We ran r2SCAN with HSE06 band edges on a La-on-Pd antisite defect in monoclinic PdZnLa2O6 in P21/c (μi fixed by the host's decomposition phases) and found that its formation energy at the VBM for charge state +1 is 4.03 eV, its formation energy at the VBM for charge state 0 is 4.25 eV and its formation energy at the VBM for charge state -1 is 4.88 eV.

When cubic In2CuS4 in Fd-3m (spin-orbit: if heavy) is calculated with linear response in r2SCAN, the electron-phonon coupling constant is 0.17.

When Li on Ca's site in CaMg3SiN4 in I41/a (in the growth that favours it most) is calculated with r2SCAN with HSE06 band edges (remark: further charges may be stable), the formation energy at the VBM for charge state 0 is 1.98 eV and the formation energy at the VBM for charge state -1 is 2.68 eV.

We ran DFT-HSE06 on monoclinic MoCr3La2Sr2O12(11-3) in C2/m (top layer 4 O, then O, from the bulk band edges) and found that its E_vac − E_VBM is 5.20 eV.

We ran r2SCAN with HSE06 band edges on substitutional Zn on the Mg site in alpha-PbO2-type MgF2 (remark: further charges may be stable) and found that its trap level Et − Ev (0/+1) is 2.31 eV, its trap depth Ec − Et (0/+1) is 7.35 eV and its trap level Et − Ev (−2/0) is 9.42 eV.

We ran r2SCAN+rVV10 with HSE06 band edges on substitutional La on the Hg site in orthorhombic HgBaSe2 in Pmc21 (2b site (0.5, 0.14, 0.51), under growth conditions most favorable to the defect) (remark: further charges may be stable) and found that its formation energy at the VBM for charge state +1 is 0.15 eV.

When monoclinic Ga2SrI8 in C2/m is calculated with r2SCAN+rVV10 shifted to the HSE06 gap, the absorption threshold for vertical transitions at α = 1 μm⁻¹ is 3.40 eV, the calculated offset of the absorption onset above the band gap is 0.14 eV, the absorption threshold for vertical transitions at α = 10 μm⁻¹ is 3.77 eV, the optical absorption coefficient for vertical transitions at a wavelength of 589 nm is 0.00 per μm and the ideal solar conversion efficiency of a 0.5 micron thick PV cell without phonon-assisted absorption is 1.7 %.

When Sc2Ir in Fd-3m is calculated with DFT-r2SCAN, the magnetic moment is 0.00 μB/atom.

We ran DFT-HSE06 on orthorhombic CuBaO2 in Cmcm and found that its high-frequency dielectric constant is 4.34, its refractive index n is 2.08, its birefringence Δn is 0.464, its normal-incidence reflectivity from ε∞ is 0.124 and its electronic contribution to the polarizability is 8.29 Å³ per formula unit.

When holes in V2O5 in Cc is calculated with HSE06+SOC, the thermoelectric power (TEP) at 600 K with doping of 1e+18 per cubic centimetre is 752 uV/K, the thermoelectric power (TEP) at 600 K with doping of 1e+19 per cubic centimetre is 554 uV/K, the thermoelectric power (TEP) at 600 K with doping of 1e+20 per cubic centimetre is 356 uV/K and the thermoelectric power (TEP) at 600 K with doping of 1e+21 per cubic centimetre is 164 uV/K.

We ran r2SCAN+D3(BJ) on monoclinic Pt2TiS4Te2 in C2/m and found that its ⟨d⟩ from the Ti site to its 2 NNs is 2.431 Å.

We ran r2SCAN+rVV10 on monoclinic Bi2DyNa3Se6 in C2/m and found that its hole band mass in a direction inclined at 4° to [100] is 0.29 m₀, its b-axis hole mass mh,b is 0.81 m₀ and its mh at 4° to the (001) plane normal is 1.5 m₀.

We ran BLYP on orthorhombic MgCaO2 in Pmmn (+2.4% (001) biaxial strain, out-of-plane dimension fixed) and found that its calculated bandgap energy is 3.84 eV.

When monoclinic Ga2Pt4Ba3 in C2/m is calculated with DFT-r2SCAN, the electric field gradient (EFG) Vzz at gallium nuclei is 6.86 ×10²¹ V/m², the Ga quadrupolar asymmetry parameter ηQ is 0.11, the magnitude of CQ(Ga) is 28.4 MHz and the Ga NQR frequency ν_NQR (highest line) is 14.2 MHz.

We ran DFT-HSE06 on a pair made of substitutional Na on the Cd site and substitutional P on the Te site in CdTe (remark: the host may rearrange around Na_Cd–P_Te(+2); the host may rearrange around Na_Cd–P_Te(0); a lower state of Na_Cd–P_Te(0) may be missing) and found that its trap level Et − Ev (0/+2) is 0.11 eV and its trap depth Ec − Et (0/+2) is 1.40 eV.

We ran PBEsol+U on monoclinic Co2Ag5F12 in C2/m and found that its highest polar LO phonon frequency is 603 cm-1.

When tetragonal Mo2Ti in I4/mmm is calculated with DFT-r2SCAN, the ε1 at 633 nm is 0.15 and the absorptive part ε2 of the complex permittivity for 633 nm light is 32.

We ran r2SCAN+rVV10 on monoclinic HgTlPS4 in P21/m and found that its mean atomic volume is 24.2 A^3/atom.

We ran r2SCAN+rVV10 on the (010) surface of CuInTeS in Cc (ending in InTe over S, from the bulk band edges) and found that its E_vac − E_VBM is 4.95 eV.

When Y4Ag2InAl in R-3m is calculated with DFT-r2SCAN, the average Bader volume per Y atom is 17.6 Å³, the average Bader volume per Ag atom is 29.7 Å³, the average Bader volume per In atom is 35.8 Å³ and the average Bader volume per Al atom is 32.5 Å³.

When strontium sulfide (100) (Fm-3m) with an yttrium borate (100) (Cmcm) overlayer is calculated with r2SCAN+rVV10 with HSE06 band edges, the barrier height for holes going from the film to the substrate is -1.82 eV and the barrier height for electrons going from the substrate to the film is 1.88 eV.

We ran r2SCAN+rVV10 on a-Ga10Ge15Se75 (remark: a learned potential made the glass) and found that its vibrational specific heat (harmonic, T = 100 K) is 0.221 J/(g K), its vibrational specific heat (harmonic, T = 150 K) is 0.265 J/(g K), its vibrational specific heat (harmonic, T = 200 K) is 0.287 J/(g K), its vibrational specific heat (harmonic, T = 250 K) is 0.299 J/(g K), its vibrational specific heat (harmonic, T = 300 K) is 0.306 J/(g K) and its vibrational specific heat (harmonic, T = 400 K) is 0.313 J/(g K).

When hexagonal Sc4SbN2S in P-6m2 is calculated with DFT-r2SCAN, the bare intraband plasma frequency ħω_p is 3.82 eV, the lowest bare plasma energy over all polarisations is 1.72 eV, the lowest plasmon energy is 15.28 eV, the plasmonic quality factor −ε1/ε2 at 633 nm is 0.18, the solar absorptance of an opaque sample is 45 % and the luminous transmittance of a 10 nm thick film is 46 %.

When a Co2MnSi(110) (Fm-3m) contact to Si3Ge(112) (P-4m2) [diamond structure (110)] is calculated with r2SCAN+rVV10 with HSE06 band edges (remark: this method failed a lab check: a barrier's change between two metals on one substrate), the n-type Schottky barrier is 0.35 eV and the p-type Schottky barrier is 0.47 eV.